Calculated properties

Within r²SCAN, FeCo₄Ni₄ [I4/mmm] is found to have an average DOS within approximately ±0.4 eV of the Fermi level of 0.943 states/eV per atom, a spin polarization near the Fermi level of -71.69 % and a largest local spin magnetic moment μ_spin of 3.006 μ_B.
Within r²SCAN, BaY₂WTe₆ [P1̄] is found to have a formation enthalpy of -1.25 eV/atom.
Within r²SCAN, CeMg2Rh3 [P-3m1] is found to have a calculated E_g of 0.00 eV.
Mg5In4 [P63/mcm] was studied in r²SCAN, where its hyperbolic bandwidth equals 0.00 eV and its average interband ε₂ between 800 and 2500 nm equals 73.
Within r²SCAN, Mg₃Sn(CO₃)₄ [R32] is found to have a ⟨q_Bader⟩(Mg) of 1.79 e, a ⟨q_Bader⟩(Sn) of 1.58 e, a ⟨q_Bader⟩(C) of 2.39 e and a ⟨q_Bader⟩(O) of -1.38 e.
YMgO(BO₃) [Pnma] was studied in r²SCAN, where its hole effective mass along the c axis equals 2.0 m_e, its a-axis hole mass m_h,a equals 2.2 m_e and its effective hole mass parallel to b equals 8.0 m_e.
Pt2Ge3 [Pnma] was studied in r2SCAN + SOC (remark: The undoped crystal's own electrons and holes change the coefficient by 10 μV/K or more up to 10²¹ per cm³ at 300 K, up to 10²¹ at 600 K and up to 10²¹ at 900 K, and the second set's often at heavier doping and lower temperature too. Those values, of which some even have their sign reversed, hang on the overlap, and on giving electrons and holes the same relaxation time), where its Seebeck coefficient along a at zero doping and T = 300 K equals 7 μV K⁻¹, its Seebeck coefficient along a at zero doping and T = 600 K equals 12 μV K⁻¹, its Seebeck coefficient along a at zero doping and T = 900 K equals 14 μV K⁻¹, its S_b (undoped, 300 K) equals -5 μV K⁻¹, its S_b (undoped, 600 K) equals -8 μV K⁻¹ and its S_b (undoped, 900 K) equals -10 μV K⁻¹.
Within r2SCAN+U, tavorite LiFe(SO₄)F [P1̄] (calculated at 300 K) is found to have a 50% thermal conductivity accumulation frequency at 100 nm grain size of 67 1/cm.
Ca₃HfZr₂N₆ [C2/m] was studied in r2SCAN + SOC (remark: The undoped crystal's own electrons and holes change the coefficient by 10 μV/K or more up to 10¹⁸ per cm³ at 900 K, and the second set's often at heavier doping and lower temperature too. Those values hang on the gap, and on giving electrons and holes the same relaxation time. r2SCAN usually makes a gap too narrow. HSE06 gives these bands a gap of 1.38 eV), where its intrinsic S at 600 K equals -268 μV K⁻¹ and its intrinsic S at 900 K equals -219 μV K⁻¹.
Within r2SCAN+rVV10, BaGeSe3 [C2/m] is found to have an energy above the convex hull of 46 meV per atom, a crystal binding energy relative to isolated atoms of 4.05 eV/atom and a density of 5.07 g/cc. When BaGeSe3 (orthorhombic) is measured, the density is 4.98 g/cm³ (x-ray).
Within r2SCAN shifted to the HSE06 gap, RuP2O7 [P-1] is found to have a static index of refraction (electronic only) of 1.91, an electronic dielectric constant of 3.67, a refractive index at 589 nm of 2.04, an optical birefringence (λ → ∞) of 0.139, an optical birefringence at 589 nm of 0.216 and a photon energy at which the direct absorption coefficient reaches 1 μm⁻¹ of 2.31 eV.
Within r²SCAN, BaIrIn5 [P4/mmm] is found to have a hyperbolic bandwidth of 0.00 eV and an average interband ε₂ between 800 and 2500 nm of 35.